Computed values

* Cu3NbS4(100)/Ba2MgWO6(100) interface: r²SCAN+rVV10 with HSE06 band edges valence offset (film less substrate) 0.400 eV, conduction offset (film less substrate) -1.31 eV
* Fm-3m Rb2SnCl6(110) on F-43m ZnSe(110): r²SCAN+rVV10 with HSE06 band edges valence offset (film less substrate) -2.50 eV, conduction offset (film less substrate) -1.07 eV